Calculated properties

PBE gives antifluorite lithium selenide (space group Fm-3m, No. 225) a volume of the conventional unit cell of 217.1 Å³, a number of atoms in the cell of 12 and a volume per atom of 18.09 Å³. r2SCAN+rVV10 predicts that chalcostibite CuSbS2 (space group Pnma) has a volume of the conventional unit cell of 328.6 Å³, a number of atoms in the cell of 16 and a volume per atom of 20.54 Å³. LDA gives Li2PtIn (space group F-43m) a volume of the conventional unit cell (Z = 4) of 242.9 Å³. r2SCAN+rVV10 gives ThBiSb (thorium bismuth antimonide) (space group I4/mmm, No. 139) a volume of the conventional unit cell (24 atoms) of 738.2 Å³.